Simulation summary

C2H13NO12Se2U (P-1)
functional: r2SCAN+rVV10
elastic stiffness constant C$_{24}$: 2.3 GPa
elastic stiffness constant C$_{25}$: -0.9 GPa
elastic stiffness constant C$_{26}$: 1.4 GPa
elastic stiffness constant C$_{34}$: 6.2 GPa
elastic stiffness constant C$_{35}$: 1.5 GPa
elastic stiffness constant C$_{36}$: 0.2 GPa

Ca4Pd (I41/amd)
functional: r2SCAN meta-GGA
elastic stiffness constant C$_{11}$: 48.6 GPa
elastic stiffness constant C$_{12}$: 15.9 GPa
elastic stiffness constant C$_{13}$: 16.5 GPa
elastic stiffness constant C$_{33}$: 34.8 GPa
elastic stiffness constant C$_{44}$: 14.1 GPa
elastic stiffness constant C$_{66}$: 12.9 GPa

InRhPdZn (F$\bar{4}$3m, cubic)
functional: HSE06 hybrid DFT
remark: without LO-TO splitting
ω$_{max}$(Γ): 187 cm-1

Sc$_{2}$Hf$_{3}$Co$_{2}$ (C2/m, monoclinic)
functional: r2SCAN meta-GGA
Fermi-level density of states: 0.65 per eV per atom

GaAlTe2 (P-6m2)
functional: vdW-DF2
orientationally averaged effective hole mass (harmonic average): 0.166 m₀
Hill-averaged shear modulus G$_{H}$: 11.52 GPa
Hill Young's modulus E$_{H}$: 28.92 GPa
elastic constant C$_{11}$: 57.74 GPa
elastic constant C$_{12}$: 14.95 GPa

Tl$_{2}$TeCl$_{6}$ (Fm$\bar{3}$m, cubic)
functional: r2SCAN+rVV10
bulk modulus B: 23 GPa

MgAgGa14 (P4/mmm)
functional: r2SCAN meta-GGA
Fermi-level density of states: 0.34 per eV per atom

beta-NaCaAlF$_{6}$
functional: HSE06 hybrid DFT
high-frequency relative permittivity: 1.87
real part of the refractive index: 1.37
Δn: 0.002
sub-bandgap reflectance: 0.024
electronic dipole polarizability: 6.22 Å³ per formula unit

Ta$_{3}$Ir (Pm$\bar{3}$n, cubic)
functional: r2SCAN meta-GGA
volume: 17.0 Å3/atom

Ta2NbO8 (P-1)
functional: HSE06 hybrid DFT
theoretical band gap: 3.89 eV

Cd$_{3}$BeS$_{4}$ (P$\bar{4}$3m, cubic), at 300 K
functional: r2SCAN meta-GGA
50% thermal conductivity accumulation frequency: 36 cm-1
90% thermal conductivity accumulation frequency: 84 cm-1

Cs4RbKAs2 (P-6m2)
functional: r2SCAN+rVV10
Rb-site V$_{zz}$: 10.4 ×10²¹ V/m²
η of the EFG at Rb: 0.00
modulus of the rubidium nuclear quadrupole coupling e²Qq/h: 33.5 MHz
highest-frequency Rb NQR line: 16.8 MHz
K-site V$_{zz}$: 4.11 ×10²¹ V/m²
η of the EFG at K: 0.00

TiMo3Ga2C2 (P3m1)
functional: r2SCAN meta-GGA
volume-specific absorption cross-section σ$_{abs}$/V of a small sphere in H₂O (400–700 nm): 12 μm²/μm³
volume-specific absorption cross-section σ$_{abs}$/V of a small sphere in H₂O (700–1350 nm): 4.7 μm²/μm³

Fe3Al2Si (P-3m1), In substituting for Si, 1 in 9
functional: MACE-MPA-0 (machine-learned potential)
energy of substitution: 2.77 eV

Ti3Ta2Al3 (Immm)
functional: r2SCAN meta-GGA
bulk modulus B: 138 GPa

Sn$_{2}$O$_{3}$ (R$\bar{3}$, rhombohedral)
functional: r2SCAN+rVV10
effective mass of conduction electrons within the a–b plane: 0.82 m₀
electron effective mass along c: 2.3 m₀

AgZn$_{2}$InSe$_{4}$ (P6$_{3}$mc, hexagonal)
functional: r2SCAN+rVV10
magnetic moment: 0.00 Bohr magnetons per atom

RbKSb2S4 (C2)
functional: r2SCAN+rVV10
theoretical band gap: 1.80 eV

Cd$_{3}$ZnSe$_{4}$ (Amm2, orthorhombic)
functional: DD-RSH-CAM
theoretical band gap: 1.99 eV

LaPtP (I41md)
functional: r2SCAN meta-GGA
imaginary dielectric function ε$_{2}$ (interband only) at 0.5 eV: 14
imaginary dielectric function ε$_{2}$ (interband only) at 0.75 eV: 9.4
imaginary dielectric function ε$_{2}$ (interband only) at 1 eV: 13
imaginary dielectric function ε$_{2}$ (interband only) at 1.25 eV: 19
imaginary dielectric function ε$_{2}$ (interband only) at 1.5 eV: 25
imaginary dielectric function ε$_{2}$ (interband only) at 2 eV: 11

Sc2Se5O13 (P-1)
functional: r2SCAN+rVV10 shifted to the HSE06 gap
direct absorption edge (α = 1 μm⁻¹): 4.55 eV
theoretical onset–gap separation (E$_{onset}$ − E$_{gap}$): 0.05 eV
direct absorption edge (α = 10 μm⁻¹): 5.16 eV
direct-transition absorption coefficient α(589 nm): 0.00 per μm
ideal solar cell efficiency for a 0.5 μm thick absorber with direct absorption only: 0.0 %

(10$\bar{1}$1) skutterudite Ge$_{3}$Ir$_{2}$Se$_{3}$ surface
functional: r2SCAN+rVV10
remark: may be polar
γ$_{surf}$: 1.21 J/m²

PKU-5 (Al4B6O15), Al on B's site, site 9b at 0.2 0.14 0.66, in the growth that favours it most
functional: r2SCAN with HSE06 band edges
remark: further charges may be stable
formation energy ΔE$_{f}$ with the Fermi level at the center of the bandgap: 1.62 eV

Ba$_{2}$LaFe$_{3}$O$_{9}$ (P$\bar{3}$m1, trigonal)
functional: HSE06 hybrid DFT
theoretical minimum direct energy gap: 0.67 eV

KCo(SO4)2 (C2/m)
functional: HSE06 hybrid DFT
theoretical minimum direct energy gap: 2.49 eV

Ba$_{4}$PtF (Cmcm, orthorhombic)
functional: r2SCAN meta-GGA
ratio of bulk modulus to shear modulus: 2.13
v$_{l}$: 2.48 km s⁻¹
shear sound velocity: 1.33 km s⁻¹
average sound velocity: 1.49 km s⁻¹
T$_{D}$: 124 K
lower limit of lattice thermal conductivity: 0.23 W/(m K)

arsenopyrite-type FeSbS, As substituting for S
functional: r2SCAN with HSE06 band edges
PL FWHM (300 K, electron capture, initial charge 0): 0.25 eV

Ag2Ga2TeSe3 (C2)
functional: HSE06 + SOC
Seebeck coefficient S of the undoped material in its most conductive direction at 900 K: -519 μV/K
Seebeck coefficient S of the undoped material at 900 K along the axis of second-highest conductivity: -529 μV/K
thermoelectric power of the undoped crystal along its least conducting principal axis at 900 K: -534 μV/K

Tl$_{2}$S$_{3}$ (Cc, monoclinic)
functional: r2SCAN meta-GGA
volume: 28.2 Å3/atom

non-crystalline Zn$_{0.74}$In$_{0.16}$W$_{0.1}$O$_{1.28}$
functional: r2SCAN with HSE06's shift
remark: a learned potential made the glass
refractive index at 633 nm: 2.108

(0001) V$_{3}$S$_{4}$ surface (P6$_{3}$/m, hexagonal), V$_{3}$S$_{4}$-terminated, with V$_{3}$S$_{4}$ beneath
functional: r2SCAN meta-GGA
azimuthally averaged tensile surface stress: 0.0 N/m

Nb$_{2}$CAs MAX phase
functional: DFT (PBEsol)
longitudinal acoustic velocity (v$_{L}$): 6.99 km s⁻¹
transverse elastic wave velocity: 3.99 km s⁻¹
T$_{D}$: 543 K
experiment: Debye temperature = 520 K (211 MAX phase, calorimetric)